With r2SCAN+rVV10, we obtain for In2Se3-tet on PbBi2Te4 an areal binding energy of 12.6 meV/Å^2, an interface spacing of 3.58 Å and an interface dipole of 3.8e-05 eV.
With r2SCAN+rVV10, we obtain for 1L-GeH/1L-HfSe2 (remark: unreliable, as it has next to no gap) an areal binding energy of 8.74 meV/Å^2, an interface spacing of 2.705 Å and an interface dipole of -0.077 eV.
With r2SCAN+rVV10, we obtain for 1L-MoSeTe/1L-MoTeS (remark: unreliable, as it has next to no gap) an areal binding energy of 18.22 meV/Å^2, an interface spacing of 3.588 Å and an interface dipole of -0.223 eV.
With r2SCAN+rVV10, we obtain for 1L-W0.5Mo0.5Te2/1L-GaTe an areal binding energy of 14.1 meV/Å^2, an interface spacing of 3.90 Å and an interface dipole of 0.0251 eV.